LaAgFe2O6 in R32, (01-15) surface; r²SCAN; E_surf 0.93 J/m^2
Ta4ZnB in P4/nbm, (221) surface; r²SCAN; E_surf 2.95 J/m^2
LaAuOSe in Cmme, (001) surface, ending in half a plane of Au over Se; r²SCAN; E_surf 0.41 J/m^2
FeSi-type OsSi in P2_13, (210) slab; r²SCAN; E_surf 2.52 J/m^2
C30H28Co2N6O10 in P-1, (001) slab, top layer N, then 2 H; r²SCAN+rVV10; E_surf 0.27 J/m^2
Mn2Co3Al intermetallic in Cmmm, (010) slab; r²SCAN; E_surf 2.12 J/m^2
Mg3MoN4 (magnesium molybdenum nitride) in Pmn2_1, (110) slab; r²SCAN; E_surf 1.28 J/m^2
HfZr4O in C2/c, (40-1) surface; r²SCAN; E_surf 2.01 J/m^2
Bi2O3 (bismuth oxide) in C2/c, (001) slab; r²SCAN+rVV10; E_surf 0.33 J/m^2
Mn3CuGa2 intermetallic in P-3m1, (10-11) slab; r²SCAN; E_surf 1.35 J/m^2
HoCoC in P42/mmc, (001) surface; r²SCAN; E_surf 1.98 J/m^2
BaRh2Ge2 in I4/mmm, (101) surface, ending in Ge over Rh; r²SCAN; E_surf 1.27 J/m^2
K2MnS2 (potassium manganese sulfide) in Ibam, (110) slab, top layer K, then S; r²SCAN+rVV10; E_surf 0.40 J/m^2
famatinite Cu3SbS4 in I-42m, (111) slab; r²SCAN+rVV10; E_surf 0.50 J/m^2
galena (PbS) in Fm-3m, (110) surface; r²SCAN+rVV10; E_surf 0.47 J/m^2
RuPSe in P2_1/c, (010) slab, 11.8 Å thick layer; GGA-PBEsol; E_surf 1.40 J/m^2
Zr4GaP (zirconium gallium phosphide) in P4/mcc, (101) slab; r²SCAN+rVV10; E_surf 2.11 J/m^2
CsLuCdTe3 in Cmcm, (010) surface; r²SCAN; E_surf 0.19 J/m^2
TaNb4C4 (tantalum niobium carbide) in C2/m, (201) slab; r²SCAN+rVV10; E_surf 2.49 J/m^2
KNaMoO4 (potassium sodium molybdenum oxide) in P3m1, (11-20) slab; r²SCAN; E_surf 0.27 J/m^2
LaNiRuGe2 (lanthanum nickel ruthenium germanide) in I-4m2, (100) slab, 10.2 Å thick layer; SevenNet-l3i5 (machine-learned potential); E_surf 1.13 J/m^2
AgCdAuGeTe4 in I-4, (102) slab; r²SCAN; E_surf 0.24 J/m^2
CuIn5 intermetallic in I4/mcm, (100) slab, 7.0 Å thick layer; PET-OMat-S (machine-learned potential); E_surf 0.38 J/m^2
L21 Pd2MnSn, (331) slab; r²SCAN; E_surf 1.20 J/m^2
Y8Ag2Ga intermetallic in C2/m, (110) slab, 9.8 Å thick layer; GGA-PBEsol; E_surf 1.26 J/m^2
Cr5Al8 intermetallic in R3m, (21-31) slab; r²SCAN; E_surf 1.59 J/m^2
K2WO4 in C2/m, (11-1) surface; r²SCAN+U; E_surf 0.28 J/m^2
C3S2 in Cmce, (001) surface; r²SCAN+rVV10; E_surf 0.10 J/m^2
Ni2CuAl4 intermetallic in R3m, (11-20) slab, 6.9 Å thick layer; EAM (force field); E_surf 1.31 J/m^2
Ca3MgIn intermetallic in Cmcm, (001) slab, 8.2 Å thick layer; PET-OMAD-S (machine-learned potential); E_surf 0.55 J/m^2
InAlBr4 (indium aluminum bromide) in Pnna, (100) slab; r²SCAN; E_surf 0.06 J/m^2
InSn3Sb (indium tin antimonide) in R3m, (10-14) slab; r²SCAN+rVV10; E_surf 0.73 J/m^2